Crystal, Symmetry, Method, Result
Hf4MoIn3, P4/mmm, r²SCAN, E_hull 58 meV per atom; atomization energy per atom 4.99 eV atom⁻¹; density of states at the Fermi level 0.69 per eV per atom; γ_bare 12.96 mJ/(mol K²); mass density 11.48 g/cm^3; E_form (SOC) -0.211 eV atom⁻¹
FeIrLaSi2, "I-4m2, no. 119", r²SCAN, E_hull 31 meV per atom; atomization energy per atom 5.81 eV atom⁻¹; density of states at the Fermi level 0.59 per eV per atom; γ_bare 7.00 mJ/(mol K²); mass density 8.53 g/cm^3; E_form (SOC) -0.795 eV atom⁻¹
Au6HfPd2, "C2/m, no. 12", r²SCAN, E_hull 10 meV per atom; atomization energy per atom 4.24 eV atom⁻¹; density of states at the Fermi level 0.31 per eV per atom; γ_bare 6.66 mJ/(mol K²); mass density 16.94 g/cm^3; E_form (SOC) -0.352 eV atom⁻¹
BNbOs, "Pbam, no. 55", r²SCAN, E_hull 0.0 meV per atom; atomization energy per atom 7.51 eV atom⁻¹; density of states at the Fermi level 0.33 per eV per atom; γ_bare 2.34 mJ/(mol K²); mass density 13.25 g/cm^3; E_form (SOC) -0.581 eV atom⁻¹
AlLa2Zn, "Fm-3m, no. 225", r²SCAN, E_hull 43 meV per atom; atomization energy per atom 3.59 eV atom⁻¹; density of states at the Fermi level 0.97 per eV per atom; γ_bare 9.12 mJ/(mol K²); mass density 5.62 g/cm^3
Fe2MoPt3, "P4/mmm, no. 123", r²SCAN, E_hull 12 meV per atom; atomization energy per atom 5.66 eV atom⁻¹; density of states at the Fermi level 0.53 per eV per atom; γ_bare 7.50 mJ/(mol K²); mass density 15.34 g/cm^3; E_form (SOC) -0.321 eV atom⁻¹
Sn5Se4S, I4/mmm, r²SCAN+rVV10, E_hull 58 meV per atom; atomization energy per atom 3.55 eV atom⁻¹; density of states at the Fermi level 0.013 per eV per atom; γ_bare 0.3 mJ/(mol K²); mass density 5.95 g/cm^3; E_form (SOC) -0.419 eV atom⁻¹
Tl2PaPuSe4, P2/m, r²SCAN+rVV10, E_hull 53 meV per atom; atomization energy per atom 4.53 eV atom⁻¹; density of states at the Fermi level 0.34 per eV per atom; γ_bare 6.32 mJ/(mol K²); mass density 8.42 g/cm^3; E_form (SOC) -1.222 eV atom⁻¹